| Crystal | Space group | Method | Bulk elastic modulus [GPa] |
|---|---|---|---|
| BaPtSr$_3$ | Cmc2$_1$, No. 36 | r²SCAN+rVV10 | 15 |
| GaSnZr$_4$ | P4/mcc, No. 124 | DFT (r2SCAN) | 110 |